Computed values

When CrNbO4 (chromium orthoniobate) (Pbcn) is calculated with r2SCAN+U, the volume is 10.6 Å3/atom.
When Zr4AcLa3O14 (R-3m) is calculated with DFT (r2SCAN), the per-atom electron population of the occupied La(5d) states is 1.1, the normalized first moment of the occupied La 5d projected density of states about the VBM is -2.24 eV, the per-atom electron population of the occupied La(4f) states is 0.2, the normalized first moment of the occupied La 4f projected density of states about the VBM is -1.24 eV, the per-atom electron population of the occupied Ac(6d) states is 1.0 and the normalized first moment of the occupied Ac 6d projected density of states about the VBM is -2.27 eV.